First-principles data

HfZr3Sb2P2 (P3m1) by DFT (r2SCAN) → bulk modulus 122 GPa
Ca5In2 intermetallic (#166) by DFT (r2SCAN) → bulk modulus 29 GPa
ZrTa2SiC2 (P63mc) by DFT (PBEsol) → bulk modulus 229 GPa
Os3Sn7 intermetallic (#229) by DFT (r2SCAN) → bulk modulus 133 GPa
TiMoMn4 intermetallic (#216) by DFT (r2SCAN) → bulk modulus 102 GPa
W5VN6 (tungsten vanadium nitride) (#187) by DFT (PBEsol) → bulk modulus 395 GPa
BaPt4In6 intermetallic (#187) by DFT (r2SCAN) → bulk modulus 106 GPa
KAlH2 (Cmcm) by DFT (PBEsol) → bulk modulus 20 GPa
Rh2ZnCoBi8 intermetallic (#139) by PET-OMat-S (machine-learned potential) → bulk modulus 67 GPa
SrRhGe (strontium rhodium germanide) (#129) by r2SCAN+rVV10 → bulk modulus 36 GPa
Ca2Cu2SbP (P-6m2) by DFT (r2SCAN) → bulk modulus 67 GPa
C4H2KN5O6 (#14) by r2SCAN+rVV10 → bulk modulus 22 GPa
Zr4GaC3 (zirconium gallium carbide) (#194) by DFT (r2SCAN) → bulk modulus 168 GPa
Mg3BN3 (P4/mmm) by DFT (LDA) → bulk modulus 128 GPa
ScZrCu6 intermetallic (#25) by DFT (r2SCAN) → bulk modulus 132 GPa
RhSF (#156) by r2SCAN+rVV10 → bulk modulus 58 GPa